DFT results

Ta5Ti2C6Si (R3m) was studied in SevenNet-l3i5 (machine-learned potential), where its unit-cell volume (hexagonal axes) equals 495.3 Å³ and its number of formula units Z equals 3.